Computed values

Crystal	Symmetry	Theory	Remark	Mean electron effective mass [electron masses]	measured
Te	R-3m	r2SCAN+rVV10	-	0.12	Te (P3121): electron mass 0.08 m_e
C10H8I2N2Pt	C2/c	TASK	doubtful	5.60	-